[r²SCAN] NiAs-type IrSn (P63/mmc), (0001) surface, ending in half a plane of Ir over Sn: half the trace of the surface stress tensor (tensile positive) = 0.4 N/m
[r²SCAN] Sr3Hg2 (P4/mbm, #127), (310)-oriented surface, terminated by Hg over Sr: half the trace of the surface stress tensor (tensile positive) = 0.3 N/m
[r²SCAN] NiB (I41/amd, #141), (110)-oriented surface, terminated by NiB over NiB: half the trace of the surface stress tensor (tensile positive) = 5.6 N/m
[r²SCAN] Au2Ga2Sn (P63/mmc, #194), (0001)-oriented surface, terminated by Ga over Au: half the trace of the surface stress tensor (tensile positive) = 0.2 N/m
[r²SCAN] YCoAl2 (Cmcm, #63), (100)-oriented surface, terminated by YCoAl2 over YCoAl2: half the trace of the surface stress tensor (tensile positive) = 1.6 N/m
[r²SCAN] MnPd5S (P4/mmm), (101) surface, ending in half a plane of Pd over Pd and Pd: half the trace of the surface stress tensor (tensile positive) = 0.7 N/m
[r²SCAN+U] VWO4 (I41md, #109), (100)-oriented surface, terminated by O over VWO2: half the trace of the surface stress tensor (tensile positive) = 2.2 N/m
[r²SCAN] Mn3As (Cmcm), (010) surface, ending in Mn over As: half the trace of the surface stress tensor (tensile positive) = 0.9 N/m
[r²SCAN] MnGa3 (P42/mnm, #136), (100)-oriented surface, terminated by half a plane of Ga over Mn: half the trace of the surface stress tensor (tensile positive) = 0.6 N/m
[r²SCAN+rVV10] C2H3KS3 (P21/c, #14), (001)-oriented surface, terminated by S over H: half the trace of the surface stress tensor (tensile positive) = 0.1 N/m
[r²SCAN] Sc4AsTe3 (Cmmm, #65), (201)-oriented surface, terminated by Sc over Sc2AsTe3: half the trace of the surface stress tensor (tensile positive) = 2.0 N/m
[r²SCAN+rVV10] orthorhombic PdS2, (001)-oriented surface, terminated by S over Pd: half the trace of the surface stress tensor (tensile positive) = 0.4 N/m
[r²SCAN] Hf4C3N (R-3m, #166), (10-11)-oriented surface, terminated by half a plane of N over Hf: half the trace of the surface stress tensor (tensile positive) = -2.3 N/m
[r²SCAN] Sc4TeSe (P21/m, #11), (100)-oriented surface, terminated by Sc over Sc and Se: half the trace of the surface stress tensor (tensile positive) = -0.2 N/m
[r²SCAN] LuNi4Cd (F-43m), (110) surface, ending in half a plane of Ni over LuNi2Cd: half the trace of the surface stress tensor (tensile positive) = 1.7 N/m
[r²SCAN] Na2ZnCl4 (Pnma, #62), (100)-oriented surface, terminated by Na over 2 Cl: half the trace of the surface stress tensor (tensile positive) = -0.3 N/m
[r²SCAN] YbVO4 (I41/amd), (110) surface, ending in 2 O over YbV: half the trace of the surface stress tensor (tensile positive) = 1.7 N/m
[r²SCAN+rVV10] Ba2O (P4/nmm, #129), (101)-oriented surface, terminated by Ba over O: half the trace of the surface stress tensor (tensile positive) = 0.6 N/m
[r²SCAN] β-brass (CuZn) (Pm-3m, #221), (100)-oriented surface, terminated by half a plane of Zn over Cu: half the trace of the surface stress tensor (tensile positive) = 2.2 N/m
[r²SCAN] MgCo2Si (P4/mmm, #123), (100)-oriented surface, terminated by half a plane of MgSi over 2 Co: half the trace of the surface stress tensor (tensile positive) = 1.8 N/m
[r²SCAN] pyrochlore Gd2Ru2O7, (110)-oriented surface, terminated by half a plane of GdRu over 2 O: half the trace of the surface stress tensor (tensile positive) = 0.1 N/m
[r²SCAN] FeB-type HfSi, (100)-oriented surface, terminated by Hf over Si: half the trace of the surface stress tensor (tensile positive) = -0.3 N/m
[r²SCAN] LaScPt2Si2 (P-3m1, #164), (10-12)-oriented surface, terminated by Si over Pt: half the trace of the surface stress tensor (tensile positive) = 1.5 N/m
[r²SCAN] cubic Ag2O (Pn-3m), (221) surface, ending in half a plane of Ag over O: half the trace of the surface stress tensor (tensile positive) = 0.8 N/m